We ran DFT (r2SCAN) on TiMo7 intermetallic [P4/mmm] and found that its magnetic moment is 0.00 μB per atom.

We ran Boltzmann equation in r²SCAN on Be2Sn2As3P [C2] and found that its fraction of the phonon thermal conductivity carried by interband tunneling at 300 K (r2SCAN BTE) is 0.12 %, its ratio of κ_L in the most conductive direction to that in the least conductive at 300 K (Boltzmann transport, r²SCAN) is 1.10, its r2SCAN BTE phonon thermal conductivity κ_ph in the direction of poorest heat conduction at 300 K is 23.95 W/(m K), its mean phonon Γ/ω (r2SCAN, 300 K) is 0.4 % and its average κ_L at 300 K (BTE, r2SCAN) is 25.52 W/(m K).

When Sr2OsO5(OH) [P1] is calculated with DFT (r2SCAN), the ΔE to next VB (same spin) is 1.49 eV.

We ran PET-MAD, Reuss's bound at 300 K, on a structure that the potential relaxed and DFT didn't on grossular garnet Ca3Al2Si3O12 and found that its incompressibility is 153 GPa. Experiment gives it a bulk modulus of 168.4 GPa (grossular garnet, 298 K, adiabatic, Brillouin scattering).